Computed values

Crystal, Space group, Theory, Remark, Result
MnFeCo3Ni3, #99, r2SCAN+rVV10, -, volume of the unit cell (8 atoms) 88.64 Å³
VSi, #216, DFT-PBE, -, volume of the conventional unit cell (Z = 4) 169.1 Å³; volume per atom 21.14 Å³
BiSc3Ge6Te12, #2, DFT-r2SCAN, -, unit cell volume (Z = 1) 661.8 Å³
TiO3, #166, DFT-r2SCAN, -, "cell volume V (hexagonal axes, 12 atoms) 169.3 Å³"
kotoite (Mg3(BO3)2), -, DFT (LDA), -, conventional cell volume 197.1 Å³; number of formula units Z 2
full-Heusler Fe2MnSi, -, DFT-r2SCAN, -, volume of the unit cell (Z = 4) 172.8 Å³
NaAlVO4, #82, MACE-MPA-0 (machine-learned potential), -, unit cell volume (Z = 2) 216.6 Å³; volume per atom 15.47 Å³
MoSeTe, P-6m2, rev-vdW-DF2, -, unit cell volume 137.8 Å³; number of atoms in the cell 6
Ba2SrHf3O9, #123, PW91, -, cell volume V (Z = 1) 219.4 Å³; volume per atom 14.63 Å³
Cs4RbKP2, #187, PET-MAD-S 1.6 (machine-learned potential), -, unit cell volume 344.6 Å³; number of formula units Z 1
BaSrCu, #6, r2SCAN+rVV10, -, conventional cell volume (Z = 2) 258.2 Å³; volume per atom 43.03 Å³
Sc4Ir3Pd, #65, DFT-r2SCAN, -, unit cell volume (16 atoms) 271.3 Å³
KAuCdS2, #13, DFT-PBEsol, -, volume of the conventional unit cell 253.5 Å³; number of atoms in the cell 10
HfZrI4, P21/m, r2SCAN+rVV10, -, cell volume V 381.1 Å³; number of formula units Z 2
smithsonite (ZnCO3), -, MACE-MPA-0 (machine-learned potential), -, "unit cell volume (hexagonal axes, Z = 6) 296.2 Å³"
RuAl2, #139, DFT-r2SCAN, -, volume of the conventional unit cell 82.22 Å³; number of atoms in the cell 6
RbSbO2, #15, DFT-r2SCAN, -, volume of the unit cell (16 atoms) 337.4 Å³; volume per atom 21.09 Å³
Na9Cu7O8, #38, r2SCAN+U, -, unit-cell volume 738.2 Å³; number of atoms in the cell 48
wurtzite MgTe, -, PET-OMAD-S+D3(BJ) (machine-learned potential), -, volume of the unit cell (4 atoms) 128.2 Å³
BaSrTi2O6, #123, DFT (LDA), -, unit-cell volume 118.1 Å³; number of atoms in the cell 10; volume per atom 11.81 Å³
sulvanite-type Cu3VTe4, -, DFT-r2SCAN, -, cell volume 206.4 Å³; number of atoms in the cell 8; volume per atom 25.79 Å³
Zr, Fm-3m, DFT-PBE, -, unit cell volume 92.92 Å³; number of atoms in the cell 4
Ge2C, #156, DFT-PBEsol, -, unit cell volume 178.5 Å³; number of formula units Z 4
RuH, #225, r2SCAN+rVV10, -, cell volume 62.08 Å³; number of formula units Z 4; volume per atom 7.760 Å³
Cd3SSe2, I4/mmm, DFT-PBEsol, -, cell volume V 258.8 Å³; number of atoms in the cell 12
Li2HgSiS2Se2, C2, PET-OMat-S (machine-learned potential), -, unit cell volume 365.0 Å³; number of atoms in the cell 16
Mg4Hg3Se3Te4, #160, PET-OMAD-S (machine-learned potential), -, unit cell volume (hexagonal axes) 1296 Å³; number of formula units Z 3
Fe5Pt4, #139, DFT-PBEsol, -, volume of the conventional unit cell (Z = 2) 237.2 Å³
LuTiGa, #129, DFT-HSE06, -, volume of the conventional unit cell (Z = 2) 124.6 Å³; volume per atom 20.76 Å³
IrRh3, #47, r2SCAN+SOC, -, unit cell volume (4 atoms) 55.39 Å³
CaCuOSe, #63, MACE-MPA-0 (machine-learned potential), doubtful: it relaxed to a cell whose proportions differ from the given one's by over 8%, unit cell volume 267.1 Å³; number of atoms in the cell 16
Hg5S2SeTe2, #119, DFT-PBEsol, -, conventional cell volume 590.4 Å³; number of formula units Z 2